Calculated properties

When crystalline Zr₃AlC₄ on top of amorphous HfSiO₄ is calculated with r2SCAN with HSE06 band edges (remark: a learned potential made the glass; doubtful), the Schottky barrier height for holes is 4.895 eV.
We ran r2SCAN with HSE06 band edges on Ta₃Mo on top of amorphous Al₂O₃ (remark: a learned potential made the glass; doubtful) and found that its Schottky barrier height for holes is 4.531 eV.
We ran r2SCAN with HSE06 band edges on Co₃Zr on top of amorphous HfO₂ (remark: a learned potential made the glass; doubtful) and found that its Schottky barrier height for holes is 4.036 eV.
When P-3m1 HfTe2(0001) on Cmcm TlI(010) is calculated with r2SCAN+rVV10 with HSE06 band edges (remark: this method failed a lab check: a barrier's change between two metals on one substrate), the Schottky barrier height for holes is 0.49 eV.